Computed values

Task: estimate the HSE06 with spin-orbit coupling result for Sb4 Te1 (space group P2₁/m, No. 11).
Answer: band gap by HSE06 with spin-orbit coupling 0.00 eV and topological band gap by HSE06 0.00 eV